[PBE+D3(BJ)] ScSbSeTe2 [R3m]: unit cell volume (hexagonal axes) = 416.2 Å³, number of formula units Z = 3, volume per atom = 27.74 Å³
[optB88-vdW] MoHfS4 [Cm]: conventional cell volume (12 atoms) = 238.9 Å³
[vdW-DF3-opt2] MgCdI4 [R-3m]: unit cell volume (hexagonal axes) = 625.0 Å³, number of formula units Z = 3, volume per atom = 34.72 Å³
[DFT (r2SCAN)] Pd6S [P-31c]: cell volume = 214.6 Å³, number of formula units Z = 2
[LAK] AlB2N3 [I-4m2]: unit cell volume (Z = 2) = 88.37 Å³
[rev-vdW-DF2] tellurium [P3_221]: cell volume = 319.9 Å³, number of atoms in the cell = 9
[MACE-MPA-0 (machine-learned potential)] B1 lead(II) telluride: unit cell volume = 283.0 Å³, number of atoms in the cell = 8, volume per atom = 35.37 Å³
[DFT (r2SCAN)] Mo6VTa [Cmmm]: cell volume = 249.3 Å³, number of atoms in the cell = 16
[DFT-PBE] Gd2CO [I4_1/amd]: unit-cell volume = 256.2 Å³, number of atoms in the cell = 16
[MACE-MPA-0 (machine-learned potential)] BaCaCu8P4 [C2/m]: unit cell volume = 471.1 Å³, number of formula units Z = 2
[DFT (r2SCAN)] Al2GaScInN5 [Cm]: cell volume V (20 atoms) = 245.8 Å³
[PET-MAD-S 1.6 (machine-learned potential)] SiO2 [P6422]: conventional cell volume (Z = 3) = 123.0 Å³
[DFT-PBE] Al3Cu2Pt [Fmm2]: unit-cell volume (24 atoms) = 348.8 Å³
[DFT (r2SCAN)] RuPr2O5 [P4/n]: unit cell volume = 454.7 Å³, number of atoms in the cell = 32
[PET-MAD-S 1.6+D3(BJ) (machine-learned potential)] Zn6Cd3MgS10 [Pm]: unit cell volume = 424.0 Å³, number of formula units Z = 1
[DFT (r2SCAN)] Ta32Sr7RaO88 [P312]: cell volume = 1687 Å³, number of atoms in the cell = 128
[revTPSS] CsCl-type RhIn [Pm-3m]: unit cell volume (2 atoms) = 32.56 Å³, volume per atom = 16.28 Å³
[r2SCAN+rVV10] K4La3US8 [R-3m]: volume of the unit cell (hexagonal axes, Z = 3) = 1356 Å³, volume per atom = 28.26 Å³
[DFT (r2SCAN)] Ni4Co2FeMn [Pmm2]: unit cell volume (Z = 1) = 88.64 Å³
[HSEsol] BiSb3Cl2 [Pnma]: unit cell volume (Z = 4) = 776.6 Å³
[DFT (r2SCAN)] HfBaSb2O8 [P-3m1]: unit cell volume (Z = 1) = 213.6 Å³, volume per atom = 17.80 Å³
[DFT (r2SCAN)] LaIr2GeSi [I4mm]: cell volume = 181.7 Å³, number of atoms in the cell = 10, volume per atom = 18.17 Å³
[SevenNet-l3i5 (machine-learned potential)] TiRb2H5 [P4/mmm]: volume of the unit cell (8 atoms) = 164.6 Å³
[DFT (r2SCAN)] IrScO4 [P2/c]: unit cell volume (12 atoms) = 136.1 Å³